Computed values

crystal & space group & method & remark & result \\
\hline
LiAgO2 & I4122 & r2SCAN+rVV10 & - & magnetic moment 0.00 μB/formula unit \\
ZrBr & R-3m & r2SCAN+rVV10 & - & net moment per formula unit 0.00 μB \\
CoInTiS3 & P21/m & r2SCAN meta-GGA & - & magnetic moment 0.00 μB/formula unit \\
LiTlMoF6 & P312 & r2SCAN+rVV10 & another spin order may be lower & net magnetic moment 2.00 μB per formula unit \\
Cs2Pt3Tl5 & P6/mmm & r2SCAN meta-GGA & - & total spin moment per formula unit 0.00 μB \\
RbK3S2 & P4mm & r2SCAN meta-GGA & - & total spin moment per formula unit 0.00 μB \\
RbVF4 & P-62m & r2SCAN+U & - & total spin moment per formula unit 0.00 μB \\
ScRu3C & Pm-3m & r2SCAN meta-GGA & - & magnetic moment per formula unit 0.00 μB \\
TaNb4Te2S2 & Cm & r2SCAN meta-GGA & - & total magnetic moment 0.00 μB per formula unit \\
AlVBPO8 & P2 & r2SCAN meta-GGA & - & net magnetic moment 0.00 μB per formula unit \\
Na3AuS2 & Ibam & r2SCAN meta-GGA & - & magnetic moment 0.00 μB/formula unit \\
antifluorite Li2O & - & HSE06 hybrid DFT & - & total magnetic moment 0.00 μB per formula unit \\
BaPbNbVO6 & F-43m & r2SCAN meta-GGA & - & total magnetic moment 0.00 μB per formula unit \\
Na2Pb3NpSe6 & C2/m & r2SCAN+rVV10 & - & net moment per formula unit 0.00 μB \\
cristobalite-type PON & I212121 & r2SCAN+rVV10 & - & total magnetic moment 0.00 μB/formula unit \\
EuTi2As2 & I4/mmm & GGA-PBE & - & net magnetic moment 0.00 μB per formula unit \\